cubic BaSnO3 (Pm-3m) was studied in DD-RSH-CAM, where its theoretical band-gap energy equals 3.9 eV. In the lab, it shows a band gap of 3.1 eV (perovskite).